[r2SCAN meta-GGA] InSr2TeO6 (space group P21/c, monoclinic): colour parameter L* = 37, redness (a*) = 1, b* value = 5, colour coordinate C* (CIELAB) = 5
[r2SCAN meta-GGA] Mg2IrPd (space group P4/mmm): colour parameter L* = 84, redness (a*) = 0.00, b* value = 10, colour coordinate C* (CIELAB) = 10
[r2SCAN meta-GGA] ScHf2Zr (space group Imm2): colour parameter L* = 80, redness (a*) = -4, b* value = 2, colour coordinate C* (CIELAB) = 4
[r2SCAN meta-GGA] WNb7 (space group I4/mmm, tetragonal): colour parameter L* = 79, redness (a*) = 2, b* value = -1, colour coordinate C* (CIELAB) = 2